First-principles data

According to r2SCAN, a Sr2ScGaO5(110) slab (Ima2) (a half layer of Sc termination above SrO) has a mean surface energy of 1.37 J/m², a filled surface states above valence top of 0.21 eV, an empty surface states below conduction bottom of 1.10 eV and a mean tensile surface stress averaged over directions of -0.2 N/m.